Computed values

GeS (F-43m)
functional: r2SCAN meta-GGA
volume of the conventional unit cell: 220.8 Å³
number of atoms in the cell: 8
volume per atom: 27.60 Å³

Cd3SeTe2 (C222)
functional: GGA-PBE
volume of the conventional unit cell (Z = 2): 363.5 Å³